Simulation summary

At the MS0 level, Cu3V2 (space group I4/mmm) (remark: doubtful: the average over energy may be far from the value at the Fermi level itself, and can even change the other way) shows an electronic DOS in a window of about ±0.2 eV centered on the Fermi energy of 0.895 states/eV per atom. According to DFT-r2SCAN, CaRu2V (space group P4/mmm) has a net magnetization of 0.0 μB per atom. According to DFT-r2SCAN, AgO3Pu (space group Pnma) has a valence-band effective DOS at 300 K of 1.4e+20 cm^-3, an E(VB) − E(VB−1) in the spin channel of the valence-band maximum of 0.00 eV and an energy separation between the spin-up and spin-down valence-band maxima of 0.63 eV. At the r2SCAN+U+rVV10 level, Cs4MnBr6 (space group R-3c) shows an average QTAIM charge of Cs of 0.84 e, an average QTAIM charge of Mn of 1.36 e and an average QTAIM charge of Br of -0.79 e. According to PBEsol on HSE06 bands+SOC, Si3Ge2Sn (space group I-4m2) (+1.2% uniaxial strain along [001]) has a hole mobility μh at 300 K (averaged over directions) of 4499 cm²/Vs, a μp (∥ stress, 300 K) of 4316 cm²/Vs and an average hole mobility perpendicular to the stress at 300 K of 4591 cm²/Vs. At the r2SCAN+rVV10 with HSE06 band edges level, O on As's site in Al2SbAs (space group I-42d) (in the growth that favours it most) (remark: further charges may be stable) shows a formation energy at the VBM for charge state +1 of 2.08 eV, a formation energy at the VBM for charge state 0 of 3.03 eV and a formation energy at the VBM for charge state -1 of 3.88 eV. According to DFT-r2SCAN, Ba3Ga2Ge3 (space group Cmcm) has a Ga–Ge nearest-neighbor distance of 2.59 angstrom, a Ba–Ge nearest-neighbor distance of 3.16 angstrom and a Ba–Ga nearest-neighbor distance of 3.40 angstrom. According to r2SCAN+rVV10 with HSE06 band edges, monoclinic Te2O5(001) deposited on trigonal CaMg2Sb2(0001) has an Ev(film) - Ev(substrate) of -3.26 eV and an Ec(film) - Ec(substrate) of -1.10 eV. At the PBEsol+D3 level, Cs3FH2 (space group I4/mmm) shows a lowest optical-branch frequency at the BZ center (negative for an imaginary mode) of 28.97 cm⁻¹. At the r2SCAN+U level, Cr3O24P6V (space group P1) shows an E above hull of 61 meV per atom and a density of 3.09 g cm⁻³. At the DFT-HSE06 level, F6MnPb (space group R-3) shows a cell volume per atom of 17 Å^3/atom. At the DFT-PBEsol level, InAl4AsSb4 (space group I-4) (at 1 GPa) shows a theoretical electronic band gap of 1.1 eV. According to r2SCAN+rVV10, Ba4S3Se (space group P2/m) has a B0 of 43 GPa. According to PBEsol+SOC, CrMn2Pd (space group Fm-3m) (remark: doubtful) has a net magnetization of 1.2 μB per atom. At the DFT-HSE06 level, AgCaMgSi2 (space group I-4m2) (constrained to the CaAgZnSi2 lattice) shows a lowest optical-branch frequency at the BZ center (negative for an imaginary mode) of 122.8 cm⁻¹. According to DFT-r2SCAN, Hf5MgN6 (space group C2/m) has a cell volume per atom of 11 Å^3/atom.